Simulation summary

Nb5SiAs2 [I4/mcm] | r²SCAN | conventional cell volume: 520.6 Å³ | number of atoms in the cell: 32 | volume per atom: 16.27 Å³
HgPbTl₂Br₆ [R3] | r2SCAN+rVV10 | unit cell volume (hexagonal axes, Z = 3): 1041 Å³ | volume per atom: 34.69 Å³
tetragonal tungsten silicide [I4/mmm] | r²SCAN | cell volume V (Z = 2): 80.52 Å³
CuAu₃ [I4/mmm] | SevenNet-0 (machine-learned potential) | conventional cell volume (Z = 2): 133.5 Å³
RhNaTe₂ [P3̄m1] | SCAN+rVV10 | unit cell volume (Z = 1): 97.63 Å³
TaTiSi₂ [P6̄m2] | MACE-MPA-0 (machine-learned potential) | unit cell volume (4 atoms): 61.84 Å³
elemental selenium [Cmcm] | rVV10 | unit cell volume: 239.2 Å³ | number of atoms in the cell: 8
Pb2CdZnSe4 [Pm] | GGA-PBEsol | unit cell volume: 243.5 Å³ | number of atoms in the cell: 8 | volume per atom: 30.44 Å³